First-principles data

Task: estimate the r²SCAN+U result for HgMnTeO6 (P-31c, No. 163).
Answer: unit-cell volume (Z = 2) 221.9 Å³

Q: What does DFT-PBEsol give for V8Mo4Cr (C2/m, No. 12)?
A: The cell volume V (26 atoms) is 350.2 Å³ and the volume per atom is 13.47 Å³.

Task: estimate the DFT (r2SCAN) result for antiperovskite tetramanganese nitride (Pm-3m, No. 221).
Answer: volume of the unit cell 62.65 Å³ and number of formula units Z 1

Task: estimate the DFT-PBE result for Pb3ZrTi2O9 (P4mm).
Answer: unit-cell volume 216.7 Å³ and number of atoms in the cell 15

Q: What does MS-B86bl give for Ti4Ga3Al (Pmm2)?
A: The cell volume V is 129.2 Å³ and the number of formula units Z is 1.

Q: What does HSE12s give for Pb3CGe2 (I-4m2, No. 119)?
A: The unit-cell volume (12 atoms) is 321.2 Å³.

Q: What does PET-OMAD-S (machine-learned potential) give for SnSi7 (Cm, No. 8)?
A: The unit-cell volume is 344.9 Å³ and the number of formula units Z is 2.

Task: estimate the DFT-PBEsol result for SrGeO3 (Ia-3).
Answer: unit cell volume 2110 Å³, number of formula units Z 32 and volume per atom 13.19 Å³

Task: estimate the vdW-DF-C09 result for ZnPb2Sn2Te5 (R3m).
Answer: cell volume V (hexagonal axes) 933.0 Å³, number of atoms in the cell 30 and volume per atom 31.10 Å³

Task: estimate the DFT (r2SCAN) result for TiIr2O6 (C2/m, No. 12).
Answer: volume of the conventional unit cell 188.5 Å³ and number of formula units Z 2

Q: What does GFN1-xTB (tight binding) give for In3Ga2AlN6 (Cm, No. 8)?
A: The volume of the conventional unit cell is 355.9 Å³ and the number of formula units Z is 2.

Q: What does DFT (r2SCAN) give for LiMgZn2AlSe5 (P3m1, No. 156)?
A: The volume of the unit cell is 228.4 Å³, the number of formula units Z is 1 and the volume per atom is 22.84 Å³.

Q: What does r²SCAN+SOC give for VMo2 (I4/mmm, No. 139)?
A: The unit cell volume is 88.58 Å³, the number of atoms in the cell is 6 and the volume per atom is 14.76 Å³.

Q: What does SevenNet-0 (machine-learned potential) give for W3Ta2C5 (P-6m2)?
A: The unit cell volume (Z = 1) is 110.6 Å³.

Q: What does rev-vdW-DF2 give for LiMg2SbP (Immm, No. 71)?
A: The unit-cell volume (Z = 4) is 461.6 Å³.

Task: estimate the DFT (r2SCAN) result for Zr2Pd3Au3 (R32, No. 155).
Answer: unit cell volume (hexagonal axes) 419.0 Å³ and number of formula units Z 3

Task: estimate the DFT (r2SCAN) result for HfAuCd2 (F-43m, No. 216).
Answer: volume of the conventional unit cell 310.7 Å³, number of atoms in the cell 16 and volume per atom 19.42 Å³

Q: What does DFT (r2SCAN) give for Cs9(CN)2Cl7 (P31m, No. 157)?
A: The unit cell volume (Z = 1) is 657.4 Å³ and the volume per atom is 32.87 Å³.

Q: What does DFT (r2SCAN) give for SmAuPb (P6_3mc, No. 186)?
A: The unit-cell volume is 153.1 Å³ and the number of formula units Z is 2.

Task: estimate the DFT (r2SCAN) result for W2O7 (I-4, No. 82).
Answer: unit cell volume 540.7 Å³ and number of formula units Z 4

Q: What does DFT (r2SCAN) give for K3TmF6 (P2_1/c, No. 14)?
A: The cell volume is 362.2 Å³ and the number of formula units Z is 2.

Q: What does SevenNet-0 (machine-learned potential) give for GdVO4 (I41/a)?
A: The unit cell volume (24 atoms) is 301.9 Å³.

Q: What does DFT-PBE give for lead silicofluoride (PbSiF6) (P312, No. 149)?
A: The volume of the unit cell is 124.2 Å³, the number of formula units Z is 1 and the volume per atom is 15.52 Å³.

Q: What does PBE+U give for MgTl2FeF7 (Imma, No. 74)?
A: The unit cell volume is 700.9 Å³ and the number of atoms in the cell is 44.